Calculated properties

formula; space group; case; theory; remark; result
EuRh2; Fd-3m; -1.2% biaxial strain in the (001) plane; PBEsol+U; -; calculated Eg 0.00 eV
orthorhombic BaSiO₃; -; valence-band holes; r2SCAN + spin-orbit coupling; The holes are so heavy that they may hop rather than move in bands, which the calculation assumes; "S at carrier concentration 1e+18 cm⁻³ and T = 600 K 832 μV/K; S at carrier concentration 1e+19 cm⁻³ and T = 600 K 633 μV/K; S at carrier concentration 1e+20 cm⁻³ and T = 600 K 435 μV/K; S at carrier concentration 1e+21 cm⁻³ and T = 600 K 238 μV/K"
Sr₃La₂O₅Te; P4/mmm; -; HSE06 hybrid DFT; -; volume 22.3 A^3/atom
C10H14Cl4CoN4; C2/c; -; r2SCAN+rVV10; -; "E_VBM − E_VBM(opposite spin) 0.71 eV; opposite-spin CBM relative to the overall CBM 0.30 eV"
sulvanite-type Cu₃TaSe₄; -; -; r2SCAN meta-GGA; -; "band gap pressure coefficient -16.3 meV/GPa; calculated band gap volume deformation potential 0.61 eV; calculated derivative of the smallest direct gap with respect to ln V 0.86 eV; bulk modulus of elasticity 37.6 GPa"
CrTa2CN2; I4/mmm; -; DFT (PBEsol); -; "vt (polycrystal) 3.314 km s⁻¹; Debye temperature derived from elastic moduli 507.7 K"
Ga₂GeS; I4̄2d; -; HSE06 + spin-orbit coupling; -; "σa/τ (undoped, 900 K) 0.00058 ×10¹⁸ per Ω m s; intrinsic c-axis conductivity normalised by the relaxation time τ at 900 K 0.00062 ×10¹⁸ per Ω m s"
CsCuUTe₃; Cmcm; -; r2SCAN+rVV10; -; "B/G 1.66; longitudinal wave velocity 2.66 km s⁻¹; shear wave velocity 1.54 km s⁻¹; Debye sound velocity vD 1.71 km s⁻¹; θD 156 K; theoretical minimum κL 0.30 W m⁻¹ K⁻¹"
Ti₆ZnAs₂; P6̄2m; (101̄0)-oriented surface, 11.9 Å thick layer; HSE12s; doubtful: it includes the strain energy of another functional's geometry; surface energy σ 2.15 J m⁻²
BaY₂PdO₅; P4/mbm; -; r2SCAN meta-GGA; -; "∂Pa/∂T at constant strain at 300 K 5.4 MPa/K; ∂Pb/∂T at constant strain at 300 K 5.4 MPa/K; temperature derivative of thermal pressure in the c direction at 300 K 4.3 MPa/K"
Sn₅TeSe₅; P1̄; neutral selenium-on-tin antisite (site 1 of 3), 33-atom host supercell, chemical potentials taken from the elemental phases; r2SCAN meta-GGA; -; defect formation enthalpy ΔHf 1.09 eV
La₂SiO₄(CN₂); P1̄; valence-band holes; r2SCAN + spin-orbit coupling; -; "S at carrier concentration 1e+18 cm⁻³ and T = 300 K 637 μV/K; S at carrier concentration 1e+19 cm⁻³ and T = 300 K 439 μV/K; S at carrier concentration 1e+20 cm⁻³ and T = 300 K 242 μV/K; S at carrier concentration 1e+21 cm⁻³ and T = 300 K 66 μV/K"
RbLiWS₄; P2₁/m; -; r2SCAN+rVV10; -; "Rb-site Vzz -1.18 ×10²¹ V/m²; EFG asymmetry (Rb) 0.53; unsigned quadrupole coupling constant (QCC) of Rb 3.82 MHz; highest Rb NQR frequency 2.00 MHz; Li-site Vzz -0.086 ×10²¹ V/m²; EFG asymmetry (Li) 0.20"
Rb₂ScInO₄; P3̄m1; -; r2SCAN meta-GGA; -; electronic band gap at the r2SCAN level without SOC 3.31 eV
InAl2As2Bi; P3m1; -; PBEsol+D3; -; "elastic constant C44 23.42 GPa; ν_VRH 0.299; longitudinal wave velocity of the polycrystalline aggregate 4.178 km s⁻¹; vt (polycrystal) 2.236 km s⁻¹; Debye temperature derived from elastic moduli 246.9 K"
Y3TiNi8; R3m; -; r2SCAN meta-GGA; -; "average Bader charge of Y 1.49 e; average Bader charge of Ti 1.26 e; average Bader charge of Ni -0.72 e"
C₁₂H₁₇N₃O₂; P1̄; -; r2SCAN+rVV10; -; "Bader volume averaged over C sites 9.3 Å³; Bader volume averaged over H sites 5.9 Å³; Bader volume averaged over O sites 17.4 Å³; Bader volume averaged over N sites 15.7 Å³"
Ag₉Zn₂Al; P4/mmm; -; r2SCAN meta-GGA; -; "unsigned quadrupole coupling constant (QCC) of Al 0.673 MHz; highest Al NQR frequency 0.202 MHz"
orthorhombic CrVO4; Cmcm; (111) surface; r2SCAN+U+rVV10; -; surface energy σ 1.35 J m⁻²
BaMgO₂; Cmcm; magnesium vacancy, in the growth environment that most promotes this defect; r2SCAN with HSE06 band edges; -; "formation energy (charge +3, Fermi level at VBM) 1.59 eV; formation energy (charge +2, Fermi level at VBM) 1.66 eV; formation energy (charge +1, Fermi level at VBM) 2.30 eV; formation energy (charge -1, Fermi level at VBM) 3.88 eV; formation energy (charge -2, Fermi level at VBM) 5.47 eV"
MnCoNi2; I4/mmm; (100) surface, 3.5 Å film; PBEsol+DMFT; -; "max. long-lived d moment (PM state) 3.950 μ_B; maximum instantaneous local moment of a d shell 4.028 μ_B"
Ag3Au7Sn2; P2/m; -; r2SCAN meta-GGA; -; "Re εr at 633 nm wavelength -19; ε2 at 633 nm 9.2"
amorphous germanium-arsenic-tellurium (11 at.% Ge, 44 at.% As and 45 at.% Te); -; -; r2SCAN+D3; a learned potential made the glass; formation energy per atom (ΔEf) 0.098 eV atom⁻¹
TiAg₃Zn₄; P4/mmm; -; r2SCAN meta-GGA; -; magnetization M 0.00 μB per atom